NiCoFeO2(BO3) in Pbam
functional: r2SCAN+U
unit cell volume (Z = 4): 344.9 Å³

Al₁₁Sc₁₂AsN₂₄ in Pm
functional: HSE06 hybrid DFT
unit cell volume (Z = 1): 581.8 Å³

columbite-type Nb₂MgO₆
functional: PBE+D3
unit cell volume: 410.8 Å³
number of formula units Z: 4

SnZnMg₃₀O₃₂ in P4/mmm
functional: r2SCAN+U
unit cell volume: 613.8 Å³
number of atoms in the cell: 64

Al2STe2 in Imm2
functional: WC
unit cell volume: 288.0 Å³
number of atoms in the cell: 10

IrCa₂O₄ in I4/mmm
functional: GGA-PBEsol
unit cell volume: 175.6 Å³
number of formula units Z: 2
volume per atom: 12.54 Å³

Au₄PdY in R3m
functional: r2SCAN meta-GGA
unit cell volume (hexagonal axes): 341.1 Å³
number of formula units Z: 3

Cd₃LaMg₂ in Amm2
functional: r2SCAN meta-GGA
unit cell volume: 296.6 Å³
number of atoms in the cell: 12
volume per atom: 24.72 Å³

PbSnTl₂I₆ in P4/mmm
functional: GGA-PBE
unit cell volume: 501.8 Å³
number of atoms in the cell: 10

NiSmO₃ in R3̄c
functional: r2SCAN meta-GGA
unit cell volume (hexagonal axes, 30 atoms): 321.0 Å³

ZrSi2O6 in C222
functional: PET-OMAD-S (machine-learned potential)
unit cell volume (18 atoms): 308.1 Å³
volume per atom: 17.12 Å³

TaGe in P63/mmc
functional: r2SCAN meta-GGA
unit cell volume: 87.06 Å³
number of atoms in the cell: 4
volume per atom: 21.77 Å³